DFT results

With r²SCAN, we obtain for B2 Ba1 O6 Zn2 (P2₁2₁2₁) a gravimetric heat capacity (T = 300 K) of 0.485 J/(g K). Calculations on Ba4Sn3O10 (I4/mmm) with r²SCAN yield a gravimetric heat capacity (T = 300 K) of 0.339 J/(g K). With r2SCAN+U, we obtain for mullite-type YMn₂O₅ a gravimetric heat capacity (T = 300 K) of 0.534 J/(g K). Calculations on Mo1 O12 Y6 (R-3) with r²SCAN yield a gravimetric heat capacity (T = 300 K) of 0.464 J/(g K). Calculations on α-Ge with r²SCAN yield a gravimetric heat capacity (T = 300 K) of 0.319 J/(g K).